trigonal CsSrMn2I8 [P-3, No. 147] | r²SCAN+U+rVV10 | states at Fermi level with spin-orbit coupling: 0.55 per eV per atom